At the r2SCAN meta-GGA level, Mn<sub>2</sub>Zn<sub>2</sub>N (P4/mmm) (remark: doubtful: it relaxed to a cell whose proportions differ from the given one's by over 8%) shows a cell volume of 67.19 Å³ and a number of atoms in the cell of 5.

According to optB88-vdW, BST50 (P4mm) has a cell volume of 127.5 Å³, a number of atoms in the cell of 10 and a volume per atom of 12.75 Å³.

At the r²SCAN+rVV10 level, germanium phosphide (R3m) shows a cell volume (hexagonal axes) of 263.9 Å³, a number of formula units Z of 6 and a volume per atom of 21.99 Å³.

At the DFT (PBE) level, Li<sub>2</sub>NiCo<sub>3</sub>O<sub>8</sub> (R3m) shows a cell volume (hexagonal axes) of 392.7 Å³ and a number of formula units Z of 3.